Calculated properties

According to MACE-MPA-0 (machine-learned potential), Sr2TlInCl6 [R3] has a unit cell volume (hexagonal axes, Z = 3) of 1056 Å³. According to r²SCAN, Co<sub>5</sub>CuSe<sub>8</sub> [F-43m, #216] has a cell volume of 989.0 Å³ and a number of formula units Z of 4. At the r²SCAN level, NbVPt14 [P4/mmm] shows a unit-cell volume of 243.8 Å³ and a number of formula units Z of 1. According to HSE12s, NbTiSi<sub>4</sub> [F222, #22] has a cell volume V (Z = 4) of 338.3 Å³ and a volume per atom of 14.10 Å³. At the r2SCAN+U level, MnF<sub>3</sub> [C2/c, #15] shows a unit cell volume (Z = 4) of 201.4 Å³ and a volume per atom of 12.59 Å³. According to HSE, SnGa<sub>2</sub>ZnAs<sub>4</sub> [I-42m, #121] has a conventional cell volume of 387.0 Å³ and a number of formula units Z of 2. At the r²SCAN level, AgScSrSeTe<sub>2</sub> [Cmcm, #63] shows a unit-cell volume (24 atoms) of 659.5 Å³. At the r²SCAN level, cubic SrCl<sub>2</sub> shows a unit-cell volume (Z = 4) of 342.1 Å³ and a volume per atom of 28.51 Å³. At the r²SCAN level, WCuCa<sub>2</sub>O<sub>6</sub> [C2/m, #12] shows a volume of the conventional unit cell (Z = 2) of 238.7 Å³. According to r2SCAN+rVV10, cubic ZrMnF<sub>6</sub> has a cell volume V (Z = 4) of 553.6 Å³. At the GGA-PBEsol level, NiFe [Pm-3m, #221] shows a unit cell volume (2 atoms) of 22.34 Å³ and a volume per atom of 11.17 Å³. At the PBE+D3(BJ) level, BiSbTe<sub>3</sub> [R3m, #160] shows a cell volume V (hexagonal axes) of 488.4 Å³ and a number of atoms in the cell of 15.